* rucklidgeite (PbBi2Te4) (space group R-3m): rev-vdW-DF2 unit cell volume (hexagonal axes, 21 atoms) 724.3 Å³, volume per atom 34.49 Å³
* YScN2 (space group R-3m): PET-MAD-S 1.6 (machine-learned potential) unit cell volume (hexagonal axes, 12 atoms) 155.9 Å³